Computed values

At the rev-vdW-DF2 level, AlB2N3 (space group Cmcm) shows a unit cell volume of 225.6 Å³ and a number of formula units Z of 4.
At the r2SCAN+rVV10 level, BaGdCuSeS2 (space group Cmcm) shows a volume of the unit cell (Z = 4) of 586.1 Å³.
According to DFT-r2SCAN, 2H-LiNbS2 has a cell volume of 126.8 Å³ and a number of atoms in the cell of 8.
At the DFT-r2SCAN level, Mg2Cd3ZnTe6 (space group C222) shows a unit cell volume (24 atoms) of 805.0 Å³.
According to DFT-PBEsol, spinel CdAl2O4 has a unit-cell volume of 591.3 Å³ and a number of formula units Z of 8.
At the r2SCAN+U level, BiMn2PaO8 (space group I-4m2) shows a conventional cell volume (Z = 2) of 327.4 Å³.
According to MACE-MPA-0+D3(BJ) (machine-learned potential), In6NP3As2 (space group Pm) has a volume of the unit cell of 294.4 Å³ and a number of atoms in the cell of 12.
At the r2SCAN+rVV10 level, Sn3S5 (space group Pm) shows a cell volume V of 1130 Å³ and a number of formula units Z of 6.
According to PET-OMat-S (machine-learned potential), Cd7Pb (space group P4/mmm) has a unit-cell volume (Z = 1) of 194.8 Å³.
At the DFT-r2SCAN level, Sc4Si3 (space group P2_1/c) shows a unit cell volume (Z = 4) of 535.1 Å³.
At the DFT-r2SCAN level, AlSiCN (space group Pmn2_1) shows a unit cell volume (8 atoms) of 83.12 Å³.
According to r2SCAN+rVV10, Ba3Te2Se (space group Immm) has a unit cell volume of 489.1 Å³ and a number of atoms in the cell of 12.
At the r2SCAN+U level, MgGaVO4 (space group P4_122) shows a cell volume (Z = 4) of 288.4 Å³ and a volume per atom of 10.30 Å³.
According to DFT-PBEsol, BaYF5 (space group Immm) has a unit-cell volume (Z = 2) of 297.2 Å³.
At the MACE-MPA-0 (machine-learned potential) level, In2GaAlSb4 (space group R3m) shows a volume of the unit cell (hexagonal axes) of 790.1 Å³ and a number of formula units Z of 3.
According to rev-vdW-DF2, MoS3 (space group Pnma) has a cell volume (16 atoms) of 380.6 Å³ and a volume per atom of 23.79 Å³.